First-principles data

Mg2Rh5ZnAs2 [P4/mbm] by r²SCAN -> mean Bader basin volume (Mg) 5.8 Å³, mean Bader basin volume (Rh) 19.4 Å³, mean Bader basin volume (Zn) 12.8 Å³, mean Bader basin volume (As) 15.3 Å³
W₁₄NbTa [Cmmm] by r²SCAN -> quadrupole coupling size (Nb) 11.7 MHz, highest NQR line (Nb) 1.88 MHz
CrWP₂ [Imm2] by r2SCAN + SOC -> magnetic anisotropy constant 1.21 MJ/m³, magnetic anisotropy energy 0.42 meV per magnetic atom
Mg₂BO₃F [Pnma] by r²SCAN -> electron Frohlich coupling 2.36, electron polaron binding 192 meV, electron polaron mass 0.76 m_e, hole Frohlich coupling 11.8, mean longitudinal polar phonon 78 meV
BaRhB₂O₆ [R3̄] by r²SCAN -> mean Bader charge (Ba) 1.69 e, mean Bader charge (Rh) 1.77 e, mean Bader charge (B) 2.40 e, mean Bader charge (O) -1.38 e
CuLa₃O₆ [P2/m] by r²SCAN -> bulk modulus 128 GPa
C49 titanium digermanide, spin-orbit: if heavy by r2SCAN with the coupling to phonons -> Sommerfeld coefficient γ in r2SCAN, with any correction for spin-orbit coupling 2.38 mJ/(mol K²)
TiBi₂ZnO₆ [R3] by GGA-PBEsol -> mean electron mass 1.28 m_e
AgGa5Se4S4 [P-42m] by r2SCAN + SOC (remark: The undoped crystal's own electrons and holes change the coefficient by 10 μV/K or more up to 10¹⁸ per cm³ at 900 K, and the second set's often at heavier doping and lower temperature too. Those values hang on the gap, and on giving electrons and holes the same relaxation time. r2SCAN usually makes a gap too narrow. HSE06 gives these bands a gap of 1.49 eV) -> undoped conductivity over relaxation time (600 K) 0.00084 ×10¹⁸ per Ω m s, undoped conductivity over relaxation time (900 K) 0.029 ×10¹⁸ per Ω m s
Zn₈Ag₃La₃ [Immm] by r²SCAN -> electrons per atom (filled shells, Zn 3d) 10, band centre from the Fermi level (filled shells, Zn 3d) -7.43 eV
huntite-type neodymium iron borate by r2SCAN+U -> rms displacement along one axis at 298 K (Nd) 0.085 Å, rms displacement along one axis at 298 K (Fe) 0.069 Å, rms displacement along one axis at 298 K (B) 0.074 Å, rms displacement along one axis at 298 K (O) 0.093 Å
Al (110) on NiS (112̄0) by r2SCAN+rVV10 -> work of separation 2.24 J/m², shortest distance across 2.22 Å, contact potential -1.40 eV
In0.5Ga0.5P/GaP on GaAs0.875P0.125(001) by HSE06 + SOC -> electron barrier from the first layer into the second -0.152 eV, hole barrier from the first layer into the second -0.125 eV, computed first layer's gap 1.96 eV, computed second layer's gap 1.68 eV
rock-salt NaBr [Fm-3m] by r2SCAN+rVV10 -> mean Bader charge (Na) 0.87 e, mean Bader charge (Br) -0.87 e
V₂O₃F [C2] by r2SCAN+U -> mean electron mass 4.30 m_e
NiRb₂IO₆ [C2/m] by r2SCAN shifted to the HSE06 gap -> refractive index at 589 nm (nearly perpendicular to the bc plane) 1.75, refractive index at 589 nm (along b) 1.77, refractive index at 589 nm (at 8° from c) 2.11
AlZnY [P6₃/mmc] by r²SCAN -> unscreened plasma energy of free electrons 4.31 eV, least unscreened plasma energy over polarisations 3.67 eV, lowest plasmon 13.64 eV, plasmonic quality −ε1/ε2 at 633 nm 0.31, sunlight absorbed by an opaque piece 45 %, daylight through a 10 nm film 44 %
orthorhombic caesium lead bromide by r2SCAN + SOC -> r2SCAN gap with the coupling 1.26 eV
CaSrO₂ [R3̄m], (112̄0) in-plane biaxial strain of -1.5% by r²SCAN -> lattice constant c 17.07 Å, density 4.352 g/cm³, mean distance to the nearest neighbour 2.432 Å, shortest distance from Ca to its first shell of neighbours 2.405 Å, longest distance from Ca to its first shell of neighbours 2.446 Å, strain normal to the (11-20) plane 0.986 %
Sr₃GeS₄ [Pmm2] by r2SCAN+rVV10 -> electrons per atom (filled shells, Ge 4s) 1.9, band centre from the valence band top (filled shells, Ge 4s) -6.30 eV, electrons per atom (filled shells, Ge 4p) 1.9, electrons per atom (filled shells, S 3p) 5.2, band centre from the valence band top (filled shells, S 3p) -1.83 eV
In₂CoTeO₈ [Cmmm] by r2SCAN+U (remark: without LO-TO splitting) -> top optical phonon 786 cm-1
C₃₄H₃₀N₄S₂ [P1̄] by r2SCAN+rVV10 -> energy above hull 220 meV/atom, cohesive energy 5.07 eV/atom, density 1.39 g/cm³
CuVS2 [R3m] by r²SCAN -> hole mass (in the ab plane) 3.1 m_e, hole mass (along c) 3.5 m_e
VMg₂Tl₃F₉ [P3̄m1] by r2SCAN+U -> energy above hull 7 meV/atom, density 7.02 g/cm³, formation energy with spin-orbit coupling -2.888 eV/atom
Rh₃Ge [I4/mcm] by r²SCAN -> shear modulus 79.3 GPa, Young's modulus 214 GPa, Poisson ratio 0.35, density 11.4 g/cm³, hydrostatic bulk modulus 238 GPa, universal anisotropy index 0.21
Sn₆Ru₄Ce [I4̄2m], Mössbauer signal from 99Ru nuclei by r²SCAN -> isomer shift against Ru metal (Ru) -0.49 mm/s, quadrupole coupling (Ru) 0.38 mm/s, field gradient Vzz (Ru) 4.92 ×10²¹ V/m², field gradient's asymmetry (Ru) 0.00
Np₂SrLiO₈ [C2/m] by r²SCAN -> site moments (Np) 0.46 μB
PtGe₂ (101) on Ca₄P₂O (001) by r2SCAN+rVV10 (remark: this method failed a lab check: work of separation) -> work of separation 1.54 J/m²
CoTl₂F₆ [C2/m] by r2SCAN+U -> states at the Fermi level 0.25 per eV per atom
Zn₂Ti₃ [I4/mmm] by r²SCAN -> density 5.77 g/cm³, energy above competing phases 2 meV/atom, cohesive energy 3.60 eV/atom, states at Fermi level 0.76 per eV per atom
Fr3RbTe2O8 [P-3m1] by r2SCAN shifted to the HSE06 gap -> onset of direct absorption at 1 per μm 5.13 eV, computed onset above band gap 0.42 eV, onset of direct absorption at 10 per μm 5.50 eV, direct absorption at 589 nm 0.00 per μm, efficiency of an ideal solar cell 0.5 μm thick by direct absorption 0.0 %
BNT [C2/m] by GGA-PBEsol (remark: doubtful) -> hole mass (harmonic mean over directions) 1.439 m_e